Computed values

ScCuIn (P63/mmc) by DFT-r2SCAN -> enthalpy of formation -0.39 eV per atom
monoclinic PuHfF7 (P21) by DFT-r2SCAN -> enthalpy of formation -4.08 eV per atom
Zr2S2SeTe (P3m1) by r2SCAN+D3(BJ) -> enthalpy of formation -1.58 eV per atom
Sc8LiMg3 (Cm) by r2SCAN+D3(BJ) -> enthalpy of formation 0.01 eV per atom
MgCu2-type YPt2 by DFT-r2SCAN -> enthalpy of formation -1.17 eV per atom
monoclinic Sc4Mo2C3S3 (C2/c) by DFT-r2SCAN -> enthalpy of formation -1.23 eV per atom
Ca3Pd3Au (Cmcm) by DFT-r2SCAN -> enthalpy of formation -0.71 eV per atom
hexagonal Pr5Bi3 (P63/mcm) by r2SCAN+rVV10 -> enthalpy of formation -0.98 eV per atom
tetragonal Ni2PdGe (P4/mmm) by DFT-PBEsol -> enthalpy of formation -0.32 eV per atom
B20 CoSi by r2SCAN-L -> enthalpy of formation -0.44 eV per atom [measured: formation enthalpy -24 kcal/mol (FeSi type)]
monoclinic Na2W4O13 (C2/m) by DFT-r2SCAN -> enthalpy of formation -2.33 eV per atom [measured: Na2W4O13 (P-1): formation enthalpy -4311 kJ/mol]
fluorite-type PrH2 by DFT-PBEsol -> enthalpy of formation -0.67 eV per atom [measured: formation enthalpy -47.4 kcal/mol (298 K)]
CuAu-ordered GaAlN2 by RPA@r2SCAN -> enthalpy of formation -1.11 eV per atom
orthorhombic La4Ni3Ge8 (Pmm2) by DFT-r2SCAN -> enthalpy of formation -0.78 eV per atom
ScWN3 (P21/m) by DFT-r2SCAN -> enthalpy of formation -1.16 eV per atom
tetragonal TaNb4C4 (I4/m) by r2SCAN+rVV10 -> enthalpy of formation -0.69 eV per atom
monoclinic Na2IrH7 (C2/c) by r2SCAN+rVV10 -> enthalpy of formation -0.30 eV per atom
triclinic RbNdTa2O6 (P1) by DFT-r2SCAN -> enthalpy of formation -2.98 eV per atom
RaPtBr5Cl (Cm) by DFT-r2SCAN -> enthalpy of formation -1.31 eV per atom
hexagonal LaNi (P63/mmc) by AM05 (remark: doubtful: it includes the strain energy of another functional's geometry) -> enthalpy of formation -0.21 eV per atom [measured: LaNi (CrB type, Cmcm): formation enthalpy -49.6 kJ/mol, or -0.257 eV/atom]
C26H26Br2N2S3 (P-1) by PBEsol+D3(BJ) (remark: doubtful: it includes the strain energy of another functional's geometry) -> enthalpy of formation -0.03 eV per atom
monoclinic C9H10N2 (P21) by SCAN+rVV10 (remark: doubtful: it includes the strain energy of another functional's geometry) -> enthalpy of formation -0.07 eV per atom
MoPt3Si2 (P4/mmm) by r2SCAN+rVV10 -> enthalpy of formation -0.19 eV per atom
monoclinic V2CuSn (C2/m) by DFT-r2SCAN -> enthalpy of formation -0.10 eV per atom